DFT results

1. K₃Cu₃P₂ (potassium copper phosphide) (space group R3̄m, rhombohedral): PET-OMAD-S (machine-learned potential) softest optical mode frequency at q = 0 (negative if unstable) 74.41 cm⁻¹, orientation-averaged linear thermal expansion coefficient αL(300 K) 36.64 10⁻⁶/K, linear thermal expansivity normal to the c-axis at room temperature 54.89 10⁻⁶/K, CTE ∥ c at room temperature 0.146 10⁻⁶/K, thermodynamic Grüneisen parameter γth at room temperature 1.766, Cp(300 K) 199.12 J/(mol K)